Calculated properties

Q: What does DFT (PBE) give for Os₂ZrAl (Fm3̄m, no. 225) (wavelength: 633, thickness: 10)?
A: The b* color value (+ yellow, − blue) is 10, the CIELAB chroma C*_ab is 11, the α_sol (flat surface) is 48 %, the luminous transmittance T_lum at a film thickness of 10 nm is 15 % and the energy width of the hyperbolic regime is 0.00 eV.